{"compound": "orthorhombic WCrGe₂Si₂", "space_group": "No. 38", "method": "r2SCAN", "volume of the conventional unit cell (12 atoms) [Å³]": 162.4}
{"compound": "rhombohedral In₃Ga₂As₂Sb₃", "space_group": "No. 160", "method": "PET-MAD-S 1.6+D3(BJ) (machine-learned potential)", "volume of the conventional unit cell (hexagonal axes) [Å³]": 882.2, "number of formula units Z": 3, "volume per atom [Å³]": 29.41}
{"compound": "rhombohedral GeNb₄Se₈", "space_group": "No. 160", "method": "r2SCAN+rVV10", "volume of the conventional unit cell (hexagonal axes) [Å³]": 866.2, "number of atoms in the cell": 39, "volume per atom [Å³]": 22.21}
{"compound": "CsCl-type RhIn", "space_group": "No. 221", "method": "LAK", "volume of the conventional unit cell (Z = 1) [Å³]": 34.86}
{"compound": "rock-salt NbC", "space_group": "No. 225", "method": "PET-OMAD-S (machine-learned potential)", "volume of the conventional unit cell (Z = 4) [Å³]": 88.24, "volume per atom [Å³]": 11.03}
{"compound": "half-Heusler GdPtBi", "method": "r2SCAN", "volume of the conventional unit cell (12 atoms) [Å³]": 306.8}
{"compound": "CdPbTe2", "space_group": "R3m", "method": "HSE06", "volume of the conventional unit cell (hexagonal axes, Z = 6) [Å³]": 980.3}
{"compound": "orthorhombic ZrNbGe", "space_group": "No. 62", "method": "r2SCAN", "volume of the conventional unit cell (Z = 4) [Å³]": 223.2}
{"compound": "In5PAsSb3", "space_group": "R3m", "method": "PET-MAD-S 1.6 (machine-learned potential)", "volume of the conventional unit cell (hexagonal axes, 30 atoms) [Å³]": 950.1}
{"compound": "tetragonal In₂PBi", "space_group": "No. 122", "method": "PBEsol", "volume of the conventional unit cell (16 atoms) [Å³]": 494.9}
{"compound": "triclinic La₁₀Os₂Br₁₅", "space_group": "No. 2", "method": "r2SCAN+rVV10", "volume of the conventional unit cell [Å³]": 958.2, "number of atoms in the cell": 27}
{"compound": "rhombohedral RbTl₄Cl₅", "space_group": "No. 166", "method": "r2SCAN+rVV10", "volume of the conventional unit cell (hexagonal axes) [Å³]": 831.0, "number of atoms in the cell": 30}